Computed values

r2SCAN+D3(BJ) run on tantalum diselenide in #42 finished: distance from Se to its farthest first-shell neighbor = 2.593 Å